First-principles data

When US2I2 [C2/m] is calculated with r2SCAN+rVV10, the nearest neighbours (S–S) is 2.06 Å, the nearest neighbours (U–S) is 2.76 Å and the nearest neighbours (U–I) is 3.09 Å.
We ran DFT-r2SCAN on RuTiSrP2 [I-4m2] and found that its nearest neighbours (Ru–P) is 2.43 Å, its nearest neighbours (Ti–P) is 2.43 Å and its nearest neighbours (Sr–P) is 3.24 Å.
We ran DFT-r2SCAN on Cu6Mg6Sr [Immm] and found that its nearest neighbours (Cu–Cu) is 2.60 Å, its nearest neighbours (Mg–Cu) is 2.70 Å, its nearest neighbours (Mg–Mg) is 2.79 Å and its nearest neighbours (Sr–Mg) is 3.15 Å.
We ran r2SCAN+rVV10 on Na2Ca3PaSe6 [C2/m] and found that its nearest neighbours (Pa–Se) is 2.86 Å, its nearest neighbours (Ca–Se) is 2.92 Å and its nearest neighbours (Na–Se) is 2.98 Å.
When C2H8N4O6Zn [P-1] is calculated with r2SCAN+rVV10, the nearest neighbours (O–H) is 0.97 Å, the nearest neighbours (C–O) is 1.26 Å, the nearest neighbours (N–N) is 1.32 Å, the nearest neighbours (C–N) is 1.33 Å and the nearest neighbours (Zn–O) is 2.04 Å.
When K3SbBr6 [P2_1/c] is calculated with r2SCAN+rVV10, the nearest neighbours (Sb–Br) is 2.81 Å and the nearest neighbours (K–Br) is 3.18 Å.
We ran DFT-r2SCAN on Mg2Ni2AuZn5 [P4/mbm] and found that its nearest neighbours (Ni–Zn) is 2.40 Å, its nearest neighbours (Mg–Ni) is 2.57 Å and its nearest neighbours (Au–Zn) is 2.72 Å.
When Hf2TiNi2 [Immm] is calculated with DFT-r2SCAN, the nearest neighbours (Ti–Ni) is 2.36 Å and the nearest neighbours (Hf–Ni) is 2.69 Å.